A neutral F vacancy (V_{F}) in cubic Rb2MgCdF6 (Fm-3m) (supercell of 30 atoms) was studied in r2SCAN meta-GGA, where its average outward breathing displacement of the defect's nearest neighbours equals -0.026 Å and its largest displacement of a host atom equals 0.251 Å.

Within r2SCAN meta-GGA, a neutral Al vacancy (Vac_{Al}) in rhombohedral V3Mn2Al2 (R-3m) (supercell of 28 atoms) (remark: doubtful: the result may have an error that comes from the set-up or the analysis) is found to have an average outward breathing displacement of the defect's nearest neighbours of -0.042 Å.

Within r2SCAN meta-GGA, a neutral Zr vacancy (14-fold site) in Zr6CoSe2 (P31m) (27-atom cell) (remark: doubtful: the result may have an error that comes from the set-up or the analysis) is found to have an average outward breathing displacement of the defect's nearest neighbours of -0.147 Å.

Within r2SCAN meta-GGA, a neutral Y vacancy in Mg2YAu (F-43m) (32-atom cell) is found to have an average outward breathing displacement of the defect's nearest neighbours of -0.533 Å and a largest displacement of a host atom of 1.089 Å.